First-principles data

Task: estimate the r2SCAN result for rock-salt scandium monophosphide.
Answer: volume of the conventional unit cell 150.9 Å³ and number of formula units Z 4

Task: estimate the PBE result for HfZrN2 [Pmmn, no. 59].
Answer: unit cell volume 95.65 Å³ and number of formula units Z 2

Q: What does r²SCAN+rVV10 give for Sr2BiTaO6 [Pmm2, no. 25]?
A: The unit-cell volume is 164.7 Å³ and the number of formula units Z is 1.

Task: estimate the revPBE0 result for ordered Mg0.75Hg0.25O [P-6m2, no. 187].
Answer: unit cell volume (8 atoms) 105.4 Å³

Task: estimate the LAK result for PtNi3Al4 [Im-3m, no. 229].
Answer: cell volume V 204.3 Å³, number of formula units Z 2 and volume per atom 12.77 Å³

Q: What does r²SCAN+U give for Mg3V2O7(OH)2 [P-3m1, no. 164]?
A: The unit cell volume (Z = 1) is 216.6 Å³.

Task: estimate the PBEsol result for Ti2W3Sn [Cmmm, no. 65].
Answer: unit cell volume (Z = 2) 195.3 Å³ and volume per atom 16.27 Å³

Q: What does SCAN+rVV10 give for C54 TiSi2 [Fddd]?
A: The unit cell volume (Z = 8) is 334.7 Å³.

Q: What does PBEsol give for Ag6InSn [P4/mmm, no. 123]?
A: The unit cell volume is 143.8 Å³ and the number of formula units Z is 1.

Task: estimate the r²SCAN+rVV10 result for Sc4AuNi2Zn [R-3m].
Answer: unit cell volume (hexagonal axes, Z = 3) 411.0 Å³

Q: What does LDA give for ZnGa2SiN4 [Pmm2, no. 25]?
A: The unit cell volume is 85.55 Å³ and the number of atoms in the cell is 8.

Task: estimate the r²SCAN+rVV10 result for C5H8ClN5O6 [P-1, no. 2].
Answer: unit cell volume 449.5 Å³, number of atoms in the cell 50 and volume per atom 8.990 Å³

Q: What does PBE give for Li2SnWO6 [R3, no. 146]?
A: The conventional cell volume (hexagonal axes) is 321.5 Å³, the number of atoms in the cell is 30 and the volume per atom is 10.72 Å³.

Task: estimate the r2SCAN result for NaIrSeS [Cm, no. 8].
Answer: unit cell volume 153.0 Å³ and number of atoms in the cell 8

Task: estimate the PBE result for Ca4LaSbAs2 [I4/mcm, no. 140].
Answer: cell volume 937.0 Å³ and number of formula units Z 4

Q: What does GFN1-xTB (tight binding) give for VN [P4/nmm] (remark: doubtful)?
A: The volume of the unit cell (4 atoms) is 33.32 Å³ and the volume per atom is 8.331 Å³.

Task: estimate the PBEsol result for Hf3WPd4Si4 [Pm, no. 6].
Answer: unit cell volume 183.5 Å³, number of atoms in the cell 12 and volume per atom 15.29 Å³

Q: What does PET-OMat-S (machine-learned potential) give for RuPt4Pd [P4/mmm, no. 123]?
A: The unit cell volume is 91.23 Å³ and the number of atoms in the cell is 6.

Task: estimate the r2SCAN result for α-elemental boron.
Answer: unit cell volume (hexagonal axes, 36 atoms) 259.9 Å³

Q: What does r²SCAN+rVV10 give for Rb7NaZn2O6 [P-1, no. 2]?
A: The unit cell volume (32 atoms) is 654.7 Å³.

Q: What does HSE06 give for BaSrCa2Sn2 [Pmn21]?
A: The unit cell volume is 441.9 Å³ and the number of formula units Z is 2.

Task: estimate the PBEsol result for hcp Ni [P63/mmc].
Answer: cell volume 20.83 Å³ and number of atoms in the cell 2

Q: What does r2SCAN give for ThFe2B6 [Immm, no. 71]?
A: The unit cell volume (18 atoms) is 167.6 Å³ and the volume per atom is 9.310 Å³.

Task: estimate the HSE06 result for Ni3Pt3Al2 [Fmmm, no. 69] (remark: doubtful: the cell isn't fully relaxed).
Answer: unit cell volume 421.7 Å³ and number of atoms in the cell 32